Boltzmann equation in the hybrid HSE06 run on trigonal LaCu2BS4 (P3121), temperature: 300 finished: orientationally averaged κph at T = 300 K from the BTE with HSE06 force constants = 2.87 W/(m·K), κL along the lowest-κ direction at 300 K (HSE06, BTE) = 2.65 W/(m·K), κL,max/κL,min at 300 K (HSE06, BTE) = 1.12, phonon ⟨Γ/ω⟩ at 300 K (HSE06, BTE) = 2.97 %, coherence fraction κC/κL at 300 K (HSE06, BTE) = 8.44 %
PBE0 run on orthorhombic Cs4Mg3Br4Cl6 (Cmce) finished: ΔHf = -2.0 eV/atom